Calculated properties

formula  space group  case  method  result
In$_{3}$Ti$_{2}$N$_{5}$  No. 1  -  r²SCAN  formation energy -0.79 eV/atom
Ho3Cu4Ge4  Immm  -  r²SCAN  elastic constant (C44) 71.9 GPa; elastic constant (C55) 72.6 GPa; elastic constant (C66) 93.1 GPa
Rb$_{3}$Tb$_{2}$DyO$_{6}$  No. 12  -  r²SCAN  distance to the next valence band 0.00 eV
C4H5N3O4S  P21/c  -  r²SCAN+rVV10  electrons per atom (filled shells, C 2p) 2.1; band centre from the valence band top (filled shells, C 2p) -6.30 eV; electrons per atom (filled shells, H 1s) 0.5; band centre from the valence band top (filled shells, H 1s) -8.16 eV; electrons per atom (filled shells, O 2p) 4.7; band centre from the valence band top (filled shells, O 2p) -3.83 eV
SrPd$_{2}$As$_{2}$  No. 139  -  r²SCAN  shear modulus 37.6 GPa; Young's modulus 99.0 GPa; Poisson ratio 0.32; density 7.52 g/cm³; hydrostatic bulk modulus 90.0 GPa; universal anisotropy index 0.45
RhNbO$_{4}$  No. 109  -  r²SCAN  energy above hull 12 meV/atom; cohesive energy 5.94 eV/atom; density 6.41 g/cm³
CaPdP  I41md  -  r²SCAN  electrons per atom (filled shells, Pd 4d) 9.4; band centre from the Fermi level (filled shells, Pd 4d) -3.55 eV; electrons per atom (filled shells, P 3p) 4.2; band centre from the Fermi level (filled shells, P 3p) -3.14 eV
SrPd$_{2}$Ag$_{2}$Al  No. 65  -  r²SCAN  volume 19.4 Å³/atom
NaZnHP2O7  P-1  -  r²SCAN  rms displacement at 298 K (Na, a) 0.168 Å; rms displacement at 298 K (Na, b) 0.153 Å; rms displacement at 298 K (Na, c) 0.122 Å; rms displacement at 298 K (Zn, a) 0.091 Å; rms displacement at 298 K (Zn, b) 0.086 Å; rms displacement at 298 K (Zn, c) 0.101 Å
CaLa2Zn9  R-3m  -  r²SCAN  nearest neighbours (Zn–Zn) 2.60 Å; nearest neighbours (Ca–Zn) 3.18 Å; nearest neighbours (La–Zn) 3.23 Å
Eu(SO4)F  Pnma  -  r²SCAN  electrons per atom (filled shells, Eu 5d) 1.1; band centre from the valence band top (filled shells, Eu 5d) -3.78 eV; electrons per atom (filled shells, Eu 4f) 6.1; band centre from the valence band top (filled shells, Eu 4f) -0.90 eV; electrons per atom (filled shells, S 3p) 1.2; band centre from the valence band top (filled shells, S 3p) -6.15 eV
Fe$_{2}$GeI$_{8}$  No. 12  -  HSE06  sizes of the largest moments within atomic spheres (Fe) 3.85 μB; sizes of the largest moments within atomic spheres (I) 0.15 μB
Rh2CuAl  P4/mmm  -  PBEsol  lowest optical phonon at the zone centre (negative if imaginary) 96.02 cm⁻¹; resistivity from phonons at 300 K (in the basal plane) 15.30 μΩ cm; resistivity from phonons at 300 K (along c) 13.03 μΩ cm; electron-phonon coupling constant λ 0.283; electrons' mean free path at 300 K 6.761 nm
Ti$_{3}$PtN  No. 74  -  r²SCAN  states at the Fermi level 0.55 per eV per atom
Ti$_{4}$Mn$_{2}$O  No. 227  j: 0.95, double counting: fixed, bands: pbesol, kelvin: 600  PBEsol+DMFT at 600 K with J = 0.95 eV and a fixed double counting  magnetic ions' share of the states at the poorer edge of the gap by DMFT, taken as 0 if there is no gap or a wide band sets it 0.00 %
Sr$_{2}$GeS$_{4}$  No. 11  -  r²SCAN+rVV10  electron density of states mass 1.1 m_e; effective density of conduction states at 300 K 3e+19 per cm³; distance to the next conduction band 0.16 eV; hole mass 0.84 m_e; hole density of states mass 1.6 m_e; effective density of valence states at 300 K 4.9e+19 per cm³